At the r2SCAN+rVV10 level, K2Zn2CrSe4 (C2/m) shows an absolute value of the nuclear quadrupole coupling constant of zinc of 7.85 MHz, a highest NQR transition frequency for Zn of 2.11 MHz, a Vzz at the Cr nucleus of 0.77 ×10²¹ V/m², an EFG asymmetry parameter η at the Cr site of 0.08, an absolute value of the nuclear quadrupole coupling constant of chromium of 2.79 MHz and a highest NQR transition frequency for Cr of 1.40 MHz. According to r²SCAN, Ba3Ca2Au4 (C2/m) has a density of states at the Fermi level with spin-orbit coupling of 0.79 per eV per atom. At the r²SCAN level, Sr6Mg2In (Fmmm) shows a volume per atom of 42 A^3/atom. According to r2SCAN+rVV10, Sr2BiAlTe5 (Cmc2_1) has an average net Bader charge per Sr atom of 1.50 e, an average net Bader charge per Bi atom of 0.84 e, an average net Bader charge per Al atom of 1.95 e and an average net Bader charge per Te atom of -1.16 e. At the r²SCAN level, the (3 1 -2) facet of Sc3Hf2N4 (C2/m) shows a work function of 2.9 eV. At the r2SCAN+rVV10 level, Ba2Cu2NpSe5 (C2/m) shows an electron band mass of 4.20 m_0. According to r²SCAN, LaMg4Pd2 (Cmmm) has a ΔEf of -0.5 eV atom⁻¹. At the HSE06 with independent particles level, pyrite-type zinc disulfide (wavelength: 193) shows an optical absorption coefficient at 193 nm (HSE06 bands) of 112.50 per μm and an electronic contribution to the relative permittivity from HSE06 bands at the independent-particle level of 6.61. According to r²SCAN, La2OS2 (Cmc2_1) (evaluated at temperature T = 300 K) has an a-axis phonon thermal conductivity κph of 3.3 W/m-K, a κ_lat (b axis) of 1.4 W/m-K and a κL,c of 2.0 W/m-K. At the r²SCAN level, LaAu2Si (Cmcm) shows a Si 3p orbital occupancy per atom of 3.1 and a barycentre of the filled part of the Si 3p band referenced to the Fermi energy of -3.32 eV. At the r²SCAN level, the (0 0 1) facet of Na2UTe2O10 (C2/m) (O termination above Te, from the bulk band edges) shows a surface electron affinity χ of 4.3 eV. At the r²SCAN level, CaAl2As2O7 (R32) shows a magnetic moment per atom of 0.0 μ_B/atom.